First-principles data

[r2SCAN] PbInGaF6 (space group P312): nearest-neighbour Ga–F distance = 1.91 Å, nearest-neighbour Pb–F distance = 2.45 Å, nearest-neighbour In–F distance = 2.77 Å
[r2SCAN+SOC] SrCu4As2 (space group R-3m) (remark: The undoped crystal's own electrons and holes change the coefficient by 10 μV/K or more up to 10²¹ per cm³ at 300 K, up to 10²¹ at 600 K and up to 10²¹ at 900 K, and the second set's often at heavier doping and lower temperature too. Those values, of which some even have their sign reversed, hang on the overlap, and on giving electrons and holes the same relaxation time. r2SCAN can close a real gap. HSE06 gives these bands no gap): thermoelectric power of the undoped crystal at 300 K = -13 μV/K, thermoelectric power of the undoped crystal at 600 K = -19 μV/K, thermoelectric power of the undoped crystal at 900 K = -19 μV/K
[r2SCAN] Tl2UV2S6 (space group C2/m): electron DOS effective mass = 2.7 m₀, effective density of states for electrons at T = 300 K = 1.1e+20 cm⁻³, separation between the lowest conduction band and the next one of the same spin = 0.35 eV, opposite-spin CB edge relative to the overall CB minimum = 0.80 eV, effective mass (holes) = 1.3 m₀, hole DOS mass m_dh = 1.5 m₀
[r2SCAN+U] Rb2CrO4 (space group Pnma): density = 3.68 g cm⁻³, E_compound − E_competing phases = -183 meV/atom [measured: density = 3.518 g/cm³ (298 K)]